Computed values

Q: What does HSE06 give for double perovskite Ba₂O₆SbSc?
A: The magnetic moment per atom is 0.00 μ_B/atom.

Task: estimate the PET-MAD-S 1.6 (machine-learned potential) result for NbSiC2 [R3m].
Answer: lowest zone-centre optic mode frequency (negative when imaginary) 176.0 cm^-1

Task: estimate the PBEsol result for 2H-carborundum (at p = 3 GPa).
Answer: ΔV/V0 -1.300 %

Q: What does r2SCAN+U give for F₆InV [Imma]?
A: The formation enthalpy is -2.98 eV atom⁻¹.

Task: estimate the HSE06@PBE result for scheelite-type lead molybdenum oxide (lattice parameters set to BaMoO₄ values).
Answer: theoretical bandgap energy 4.40 eV

Q: What does r²SCAN give for YPt3B [I4mm]?
A: The formation enthalpy is -0.97 eV atom⁻¹.

Task: estimate the r²SCAN result for InLuPbS₄ [Pnma].
Answer: electronic part of the relative permittivity at the r²SCAN level 8.16

Task: estimate the HSE06 result for perovskite KMgF3 [Pm-3m] (+2.4% biaxial strain in the (001) plane, other dimensions held).
Answer: theoretical minimum direct band gap 9.452 eV

Task: estimate the DD-RSH-CAM with spin-orbit coupling result for Mg2PI [R-3m].
Answer: theoretical bandgap energy 1.90 eV

Task: estimate the PBE result for ordered W₀.₅Mo₀.₅O₃ [Amm2] (ε_[010] = +3%, uniaxial).
Answer: strain energy per atom 3.656 meV/atom and σ (uniaxial, tension positive) 2.726 GPa

Task: estimate the LDA result for rutile-type ruthenia.
Answer: lowest zone-centre optic mode frequency (negative when imaginary) 168.8 cm^-1

Task: estimate the HSE06 result for CaHfO3 [R-3].
Answer: mean atomic volume 13.5 Å³ per atom